DFT results

NbAc2NaO6 in P2_1/c, No. 14 by r2SCAN -> energy above hull 0.0 meV/atom, cohesive energy 6.43 eV/atom, density 7.60 g/cm³, formation energy with spin-orbit coupling -3.265 eV/atom